First-principles data

Hg<sub>4</sub>NiF<sub>10</sub> (C2/m) was studied in r2SCAN+U, where its Neel temperature equals 5.3 K, its mean field temperature equals 12 K, its Curie Weiss temperature equals -11 K, its magnon bandwidth equals 3.3 meV and its fastest magnon speed equals 1.5 km/s.